Computed values

| compound | space group | case | method | computed band gap [eV] |
|---|---|---|---|---|
| BaCu$_{2}$TiS$_{4}$ | I222, no. 23 | at 4.5 GPa | GW (G₀W₀@HSE06) | 1.5 |
| Zr$_{2}$ON$_{2}$ | C2/m, no. 12 | - | DFT (r2SCAN) | 2.1 |
| (010) CaCuBi surface | Pnma, no. 62 | 6.9 Å film | DFT-PBEsol | 0.2 |
| Ba$_{2}$HgS$_{5}$ | Pnma, no. 62 | on the r2SCAN+rVV10 structure | CAM-B3LYP | 5.6 |
| β-LiUO$_{2}$(AsO$_{4}$) | - | - | DD-r2SCANH with spin-orbit coupling | 6.1 |
| Li$_{2}$CuNpSe$_{4}$ | P2/m, no. 10 | - | hybrid DFT (HSE06) | 0.0 |
| NiV$_{2}$Se$_{4}$ | P$\bar{3}$m1, no. 164 | - | r2SCAN+rVV10 | 0.2 |
| ScCo$_{2}$Ga | Cmcm, no. 63 | on the lattice of ScPt2Ga | DFT (r2SCAN) | 0.0 |